| Compound | Space group | System | Functional | Remark | Result |
|---|---|---|---|---|---|
| ScSn$_{3}$Bi$_{5}$ | P4/nmm | - | r2SCAN+rVV10 | - | calculated density 9.03 g/cm3; energy relative to competing phases 98 meV atom⁻¹; cohesive energy (E$_{coh}$) 3.13 eV/atom; total DOS at the Fermi energy 0.51 per eV per atom |
| Cu$_{2}$HgSiSe$_{4}$ | I$\bar{4}$2m | (1 1 2) face, outermost layer 2 Se, subsurface Se, from the bulk band edges | HSE | - | surface ionization potential 5.80 eV |
| AgAlTeS | Cc | - | r2SCAN and r2SCAN+rVV10 | signs depend on the cell's orientation | r42 Pockels coefficient -2.40 pm/V; r51 Pockels coefficient 2.32 pm/V; r13 Pockels coefficient 2.02 pm/V; r23 Pockels coefficient -1.96 pm/V; r53 Pockels coefficient 1.54 pm/V; r31 Pockels coefficient 1.24 pm/V |
| SrZrTeO$_{6}$ | P312 | temperature: 300, grain: 20, mass of: Sr, mass: 24.3 | Boltzmann equation in r2SCAN, with Sr's mass set to 24.3 | - | relative coherence contribution to the lattice thermal conductivity at 300 K (BTE, r2SCAN, one element's mass changed) 3.89 %; four-phonon contribution to the total scattering rate of heat-carrying phonons at 300 K with one element's mass modified (BTE, r2SCAN) 4.8 %; κ-weighted median phonon MFP at 300 K with mass substitution on one element (Boltzmann transport, r2SCAN meta-GGA) 30.3 nm; BTE-calculated LTC along the a axis at 300 K using r2SCAN with one element assigned a different mass 7.29 W m⁻¹ K⁻¹; b-direction κ$_{ph}$ at 300 K from the Peierls–Boltzmann equation at the r²SCAN level, with one element assigned a different atomic mass 7.29 W m⁻¹ K⁻¹; lattice thermal conductivity along the c axis at 300 K (BTE, r2SCAN, one element's mass modified) 3.68 W m⁻¹ K⁻¹ |